Computed values

Crystal, Space group, Method, Result
SrHg5P4, P-3m1, DFT-PBEsol, cell volume 226.1 Å³; number of formula units Z 1; volume per atom 22.61 Å³
Zr₂Cu intermetallic, I4/mmm, r2SCAN+rVV10, unit cell volume (Z = 2) 114.7 Å³; volume per atom 19.12 Å³
In₂BPSb₂, P3m1, PBEsol+D3(BJ), unit cell volume (Z = 1) 149.2 Å³; volume per atom 24.86 Å³
NaOCN, R3m, DFT-r2SCAN, unit cell volume (hexagonal axes) 167.2 Å³; number of formula units Z 3
Na3As-type Na₃P, -, DFT-PBE, volume of the unit cell 188.1 Å³; number of formula units Z 2
ZnB₂O₄, C2/c, DFT-r2SCAN, unit cell volume (Z = 4) 224.3 Å³
Rb₂AgInCl₆ double perovskite, -, vdW-DF2, cell volume 1215 Å³; number of atoms in the cell 40
Rb₄MoSe₃S, R3m, DFT-PBE, cell volume (hexagonal axes) 1011 Å³; number of atoms in the cell 27
wurtzite-derived Zn₃WN₄, -, DFT-PBEsol, unit-cell volume (Z = 2) 192.4 Å³
tungsten ruthenium boride (WRuB), C2/m, DFT-r2SCAN, unit-cell volume 138.7 Å³; number of atoms in the cell 12
CaRu intermetallic, P4/mmm, r2SCAN+rVV10, unit cell volume (Z = 1) 39.16 Å³
lanthanum gold germanide (La₃Au₇Ge₄), C2/m, DFT-r2SCAN, conventional cell volume 587.7 Å³; number of formula units Z 2
manganese palladium silicide (MnPd₅Si), P4/mmm, DFT-r2SCAN, unit cell volume (7 atoms) 105.1 Å³; volume per atom 15.02 Å³
ZrNbNi₆ intermetallic, Pmm2, DFT-PBEsol, unit-cell volume 98.32 Å³; number of atoms in the cell 8
CsCl-type ZnAu, -, DFT (LDA), volume of the conventional unit cell 29.85 Å³; number of atoms in the cell 2
PbZnSeTe, Cc, DFT-PBEsol, conventional cell volume 454.0 Å³; number of atoms in the cell 16; volume per atom 28.37 Å³